compound & symmetry & theory & result \\
\hline
YRhTe & F-43m, no. 216 & r²SCAN & Tr(ε∞)/3 14.96 \\
InGa2As3 & Cc, no. 9 & r2SCAN+rVV10 and r2SCAN & Tr(ε∞)/3 12.02 \\
YAgSnS4 & Imma, no. 74 & r²SCAN & Tr(ε∞)/3 7.58 \\
ilmenite-type CuVO3 & R-3, no. 148 & r²SCAN & Tr(ε∞)/3 17.60; isotropic average of the static dielectric tensor 35.4; mean polar phonon frequency 54 meV; mean phonon energy 44 meV \\